Simulation summary

| compound | symmetry | system | theory | remark | result |
|---|---|---|---|---|---|
| ScMn₂SiC | Cmcm, No. 63 | - | r2SCAN | - | site moments (Sc) -0.06 μB; site moments (Mn) 1.57 μB; site moments (Si) -0.09 μB; site moments (C) -0.17 μB |
| α-quartz SiO₂ | P3₂21, No. 154 | complex of a Si monovacancy and an interstitial H atom (V(Si)–Hᵢ) | r2SCAN | v_Si–H_i(-3) may not be converged; the host may rearrange around v_Si(-2) | binding energy (positive if they attract) (v_Si(-2) + H_i(-1) → v_Si–H_i(-3)) 5.95 eV |